DFT results

monoclinic Tl3Tb2BiSe6 [#12] / r2SCAN+rVV10 (remark: 4f levels left out) / distance to the convex hull 2 meV per atom / theoretical density 7.71 g/cc / E_form (SOC) -1.187 eV/atom
monoclinic Fr2Zn2Se3 [#12] / r2SCAN+rVV10 / distance to the convex hull 64 meV per atom / theoretical density 6.22 g/cc / E_form (SOC) -1.059 eV/atom